DFT results

Compound  Space group  System  Functional  Remark  Binding energy of one added B atom [eV]
orthorhombic La₃Ni₂Cu₃  Cmcm  point defect Bᵢ  r²SCAN  with the framework broken  -0.57